DFT results

Fe₃GeN (P-4m2) by DFT-r2SCAN => plasma frequency 1.67 eV, rms Fermi velocity 1.76 ×10⁵ m/s, resistivity times mean free path 34.3 ×10⁻¹⁶ Ω m², lowest plasma frequency 1.32 eV, highest plasma frequency 1.82 eV, resistivity times mean free path along best axis 29.4 ×10⁻¹⁶ Ω m²
GaSnZn (F-43m) by DFT-r2SCAN => plasma frequency 9.65 eV, rms Fermi velocity 14.4 ×10⁵ m/s, resistivity times mean free path 7.79 ×10⁻¹⁶ Ω m²
Sr4YTi5O15 (C2/m) by r²SCAN+U => plasma frequency 2.02 eV, rms Fermi velocity 3.44 ×10⁵ m/s, resistivity times mean free path 43.8 ×10⁻¹⁶ Ω m², lowest plasma frequency 1.89 eV, highest plasma frequency 2.10 eV, resistivity times mean free path along best axis 40.6 ×10⁻¹⁶ Ω m²
AuRu₅Sc₆ (Immm) by DFT-r2SCAN => plasma frequency 5.58 eV, rms Fermi velocity 6.21 ×10⁵ m/s, resistivity times mean free path 10.4 ×10⁻¹⁶ Ω m², lowest plasma frequency 5.44 eV, highest plasma frequency 5.81 eV, resistivity times mean free path along best axis 9.73 ×10⁻¹⁶ Ω m²
LaSc4Zn5 (P4/mmm) by DFT-r2SCAN => plasma frequency 3.47 eV, rms Fermi velocity 3.38 ×10⁵ m/s, resistivity times mean free path 15.3 ×10⁻¹⁶ Ω m², lowest plasma frequency 2.03 eV, highest plasma frequency 4.00 eV, resistivity times mean free path along best axis 11.6 ×10⁻¹⁶ Ω m²
K3In2Bi2 (Immm) by r²SCAN+rVV10 => plasma frequency 1.77 eV, rms Fermi velocity 4.48 ×10⁵ m/s, resistivity times mean free path 73.7 ×10⁻¹⁶ Ω m², lowest plasma frequency 0.82 eV, highest plasma frequency 2.36 eV, resistivity times mean free path along best axis 37.2 ×10⁻¹⁶ Ω m²
BaBiKO₆Po (P2₁/m) by DFT-r2SCAN => plasma frequency 1.33 eV, rms Fermi velocity 3.10 ×10⁵ m/s, resistivity times mean free path 101 ×10⁻¹⁶ Ω m², lowest plasma frequency 1.28 eV, highest plasma frequency 1.40 eV, resistivity times mean free path along best axis 86.0 ×10⁻¹⁶ Ω m²
Pt₅Rh₂ (C2/m) by DFT-r2SCAN => plasma frequency 6.54 eV, rms Fermi velocity 4.49 ×10⁵ m/s, resistivity times mean free path 6.07 ×10⁻¹⁶ Ω m², lowest plasma frequency 6.14 eV, highest plasma frequency 6.81 eV, resistivity times mean free path along best axis 5.61 ×10⁻¹⁶ Ω m²
Fe₆GaMn (P-6m2) by DFT-r2SCAN => plasma frequency 3.44 eV, rms Fermi velocity 2.84 ×10⁵ m/s, resistivity times mean free path 15.2 ×10⁻¹⁶ Ω m², lowest plasma frequency 2.71 eV, highest plasma frequency 4.57 eV, resistivity times mean free path along best axis 9.56 ×10⁻¹⁶ Ω m²
Pd₄SnTi (C2/m) by DFT-r2SCAN => plasma frequency 3.48 eV, rms Fermi velocity 3.71 ×10⁵ m/s, resistivity times mean free path 16.7 ×10⁻¹⁶ Ω m², lowest plasma frequency 2.84 eV, highest plasma frequency 4.01 eV, resistivity times mean free path along best axis 12.0 ×10⁻¹⁶ Ω m²
Ti3CoIr2GaAl2 (Amm2) by DFT-r2SCAN => plasma frequency 1.41 eV, rms Fermi velocity 1.77 ×10⁵ m/s, resistivity times mean free path 47.4 ×10⁻¹⁶ Ω m², lowest plasma frequency 1.32 eV, highest plasma frequency 1.46 eV, resistivity times mean free path along best axis 44.6 ×10⁻¹⁶ Ω m²
B₄Ce₂Ir₅ (Fmmm) by DFT-r2SCAN => plasma frequency 2.23 eV, rms Fermi velocity 2.27 ×10⁵ m/s, resistivity times mean free path 27.7 ×10⁻¹⁶ Ω m², lowest plasma frequency 1.51 eV, highest plasma frequency 3.01 eV, resistivity times mean free path along best axis 18.7 ×10⁻¹⁶ Ω m²
triiron boride (Cmcm) by DFT-r2SCAN => plasma frequency 4.95 eV, rms Fermi velocity 4.97 ×10⁵ m/s, resistivity times mean free path 11.5 ×10⁻¹⁶ Ω m², lowest plasma frequency 4.88 eV, highest plasma frequency 5.06 eV, resistivity times mean free path along best axis 10.7 ×10⁻¹⁶ Ω m²
Ho₄Sb₃ (I-43d) by r²SCAN+rVV10 => plasma frequency 2.40 eV, rms Fermi velocity 2.53 ×10⁵ m/s, resistivity times mean free path 22.9 ×10⁻¹⁶ Ω m²
RhSc₂Y (Immm) by DFT-r2SCAN => plasma frequency 3.90 eV, rms Fermi velocity 3.67 ×10⁵ m/s, resistivity times mean free path 12.8 ×10⁻¹⁶ Ω m², lowest plasma frequency 3.34 eV, highest plasma frequency 4.59 eV, resistivity times mean free path along best axis 10.9 ×10⁻¹⁶ Ω m²
Ge₃Rh₃Sc₂Zr (Amm2) by DFT-r2SCAN => plasma frequency 3.76 eV, rms Fermi velocity 4.28 ×10⁵ m/s, resistivity times mean free path 16.0 ×10⁻¹⁶ Ω m², lowest plasma frequency 1.76 eV, highest plasma frequency 5.91 eV, resistivity times mean free path along best axis 6.94 ×10⁻¹⁶ Ω m²